Calculated properties

Q: What does PET-OMat-S (machine-learned potential) give for In2Cu (P-3m1)?
A: The volume of the unit cell is 63.12 Å³ and the number of formula units Z is 1.

Task: estimate the r2SCAN result for Pb<sub>2</sub>Ge(SeO<sub>3</sub>)<sub>4</sub> (#14).
Answer: unit-cell volume 558.2 Å³ and number of atoms in the cell 38

Task: estimate the HSE06 result for Cs3RbO2 (R3m).
Answer: unit cell volume (hexagonal axes) 646.2 Å³ and number of atoms in the cell 18

Q: What does PBE give for TaTi<sub>3</sub> (#225)?
A: The unit cell volume is 278.2 Å³ and the number of formula units Z is 4.